According to r²SCAN+rVV10, the thallium lead iodide Tl$_2$PbI$_4$ (space group C2/m) (remark: doubtful: it includes the strain energy of another functional's geometry) has a formation energy per atom of -0.93 eV atom⁻¹.
At the r2SCAN level, β-NaFeO2-type lithium gallium selenide shows a formation energy per atom of -1.06 eV atom⁻¹.